First-principles data

1. Ba2IrCu (R3m): r2SCAN unscreened plasma frequency 2.1 eV, Fermi-surface rms of the electron group velocity 0.43 ×10⁶ m/s, logarithmic average phonon frequency ω_log 8.7 meV, α²F(ω)/ω-weighted RMS phonon energy 12 meV, electron-phonon coupling constant λ times mean square phonon energy 12 meV², phonon energy at which the cumulative electron-phonon coupling λ(ω) reaches half its total 9.0 meV
2. V2WMo3 (Cmmm): r2SCAN optical absorption per unit volume of a small spherical particle in water between 400 and 700 nm 10 μm²/μm³, optical absorption per unit volume of a small spherical particle in water between 700 and 1350 nm 3.8 μm²/μm³